Calculated properties

## hexagonal YPdAl, (10-10) face, Y-terminated, with Pd beneath
r²SCAN results
work function: 2.95 eV

## K₂CaPaS₄ [P2/m, monoclinic]
r2SCAN+rVV10 results
sizes of spin moments (with spin-orbit coupling, Pa): 0.84 μB

## GaAs, interstitial S (Sᵢ) diffusion, zinc-blende, net charge 0
RPA+ on r2SCAN's orbitals results
migration barrier (in all three dimensions): 0.85 eV

## Y₂W₃O₁₂ [C2/c, monoclinic]
DD-r2SCANH with spin-orbit coupling results
computed band gap: 6.35 eV